CeNiPdAl3 (P63/mmc); DFT (PBEsol); volume of the unit cell: 200.8 Å³; number of formula units Z: 2
Pd2AgS3 (P-3m1); TPSSh; volume of the unit cell (12 atoms): 220.2 Å³
TaCl5 (C2/m); PET-OMATPES (a learned potential that was trained on r²SCAN), at its own relaxed structure and not DFT's; volume of the unit cell: 2058 Å³; number of formula units Z: 12
CaWO4 (I41/a); DFT (PBE); volume of the unit cell: 322.2 Å³; number of atoms in the cell: 24; volume per atom: 13.43 Å³
PdTl2F5 (P4/mmm); DFT (PBEsol); volume of the unit cell (8 atoms): 150.6 Å³
Cs4BiBr3 (C2/m); HSE06+D3; volume of the unit cell (Z = 4): 1300 Å³; volume per atom: 40.62 Å³
ZrIr2Pt (P4/mmm); vdW-DF-cx; volume of the unit cell: 62.12 Å³; number of atoms in the cell: 4
RbCdAsO4 (R-3); DFT (r2SCAN); volume of the unit cell (hexagonal axes, 42 atoms): 747.6 Å³; volume per atom: 17.80 Å³